Computed values

r2SCAN predicts that Pb3Ga3SbSi2O14 (P321) has an in-plane (ab) electron effective mass of 0.50 m_e and a c-axis electron effective mass of 0.63 m_e. r2SCAN+rVV10 predicts that a random alloy of GeSe1.792S0.208 (Fdd2) has an energy of mixing of 1.7 meV atom⁻¹, a regular-solution coefficient of the mixing energy of 0.028 eV per shared site, a density ρ of 4.26 g/cm3 and a relative volume of mixing ΔV_mix/V_Vegard of -0.1 %.